Calculated properties

SevenNet-l3i5 (machine-learned potential) predicts that ThNiSn in F-43m has a cell volume V of 283.7 Å³, a number of formula units Z of 4 and a volume per atom of 23.64 Å³. r2SCAN+rVV10 gives Ba2HgS3 in Pnma a cell volume (24 atoms) of 670.1 Å³. r2SCAN+rVV10 predicts that Ba3PtSb2 in Pnma has a cell volume V of 850.8 Å³ and a number of formula units Z of 4. r²SCAN predicts that Mg2Ag3Zn2 in C2/m has a unit cell volume (Z = 2) of 234.1 Å³ and a volume per atom of 16.72 Å³. r²SCAN predicts that Hf3SnO8 in P4/mmm has a unit-cell volume of 129.8 Å³ and a number of atoms in the cell of 12. MACE-MPA-0 (machine-learned potential) gives Pd5Au2Zn2 in C2/m a unit cell volume of 282.5 Å³ and a number of formula units Z of 2. PET-MAD-S 1.6 (machine-learned potential) predicts that Cs2Ta2TeSSe4 in P1 has a cell volume V of 315.7 Å³ and a number of atoms in the cell of 10. HSE predicts that CaAg2In in P4/mmm has a volume of the conventional unit cell of 91.56 Å³ and a number of atoms in the cell of 4. GGA-PBEsol gives MgScRhPt in P-42m a volume of the conventional unit cell (Z = 4) of 252.2 Å³. LDA predicts that AlBP2 in R3m has a volume of the unit cell (hexagonal axes, 12 atoms) of 188.6 Å³. r2SCAN+rVV10 predicts that HgIn2S4 in P21/m has a unit cell volume (14 atoms) of 345.1 Å³. BEEF-vdW gives Zr3MoC4 in R-3m a unit cell volume (hexagonal axes) of 295.7 Å³ and a number of formula units Z of 3. r²SCAN gives Ag2InBO4 in I-4 a unit cell volume (16 atoms) of 198.9 Å³ and a volume per atom of 12.43 Å³. rSCAN gives RbAgTe in P-6m2 a unit cell volume (Z = 1) of 104.4 Å³. LDA predicts that Pd2RhAl3 in P-3m1 has a unit-cell volume (Z = 1) of 80.81 Å³ and a volume per atom of 13.47 Å³. r²SCAN gives PbGe4 in R-3m a cell volume (hexagonal axes, 30 atoms) of 779.8 Å³ and a volume per atom of 25.99 Å³.